SrSnHf2O6 (R3)
functional: HSE06
unit cell volume (hexagonal axes): 476.3 Å³
number of atoms in the cell: 30
volume per atom: 15.88 Å³

hcp yttrium
functional: r2SCAN
volume of the conventional unit cell (2 atoms): 66.95 Å³
volume per atom: 33.47 Å³

Zr$_2$Se$_3$ (zirconium selenide) (R$\bar{3}$)
functional: PET-MAD-S 1.6 (machine-learned potential)
unit cell volume (hexagonal axes, Z = 6): 718.0 Å³
volume per atom: 23.93 Å³

cubic lead hafnium oxide
functional: CHGNet 0.3.0 (machine-learned potential)
unit cell volume: 71.68 Å³
number of atoms in the cell: 5

Ge$_5$Si$_7$ (Pmm2)
functional: GFN1-xTB (tight binding)
unit cell volume: 275.3 Å³
number of formula units Z: 1

In4PAs2Sb (Pmm2)
functional: PBE+D3(BJ)
unit cell volume (8 atoms): 236.5 Å³

NbAlMgSrO$_6$ (F$\bar{4}$3m)
functional: AM05
volume of the conventional unit cell: 451.3 Å³
number of atoms in the cell: 40

Hf2ZrPtS8 (P-1)
functional: r2SCAN+D3(BJ)
unit cell volume (Z = 1): 259.2 Å³